compound & space group & case & functional & film thickness (nucleus to nucleus) [angstrom] & shortest nearest-neighbor distance [angstrom] \\
\hline
(100) CaMnAsH surface & P4/nmm, no. 129 & 5.7 Å thick & DFT-PBEsol & 4.102 & 2.165 \\